Task: estimate the MACE-MPA-0 (machine-learned potential) result for trigonal Pb3TaHf2O9 in P-3m1.
Answer: conventional cell volume 212.4 Å³ and number of formula units Z 1

Task: estimate the r²SCAN+rVV10 result for orthorhombic SiSe2.
Answer: conventional cell volume (Z = 4) 335.0 Å³

Q: What does DFT (PBEsol) give for cubic Cu2AgSn in Fm-3m?
A: The conventional cell volume is 244.7 Å³ and the number of formula units Z is 4.

Task: estimate the MACE-MPA-0 (machine-learned potential) result for cubic Mo6CoPt in Pm-3.
Answer: conventional cell volume 121.9 Å³, number of formula units Z 1 and volume per atom 15.24 Å³

Q: What does r2SCAN meta-GGA give for rhombohedral Zr2Be17 in R-3m?
A: The conventional cell volume (hexagonal axes, Z = 3) is 536.4 Å³.

Task: estimate the HSE06 hybrid DFT result for hexagonal Ta2Ga in P6_3/mmc.
Answer: conventional cell volume 100.7 Å³ and number of formula units Z 2

Q: What does r2SCAN meta-GGA give for rhombohedral Mg3Au15Zn7In3 in R3?
A: The conventional cell volume (hexagonal axes) is 1439 Å³ and the number of atoms in the cell is 84.

Q: What does PET-OMat-S (machine-learned potential) give for hexagonal LiCaBi in P6_3/mmc?
A: The conventional cell volume (Z = 2) is 158.9 Å³.